First-principles data

formula; space group; functional; phonon cutoff frequency [cm-1]; ωLO,max at Γ [cm-1]; average phonon frequency [cm-1]; Debye temperature ΘD based on the mean phonon frequency ⟨ω⟩ [K]; largest frequency gap in the phonon band structure [cm-1]; phonon zero-point energy EZP [meV atom⁻¹]
C4H14F2N2O10P2U2; P-1; r2SCAN+rVV10; 3300; 3299; 983; 1886; 826; 182.8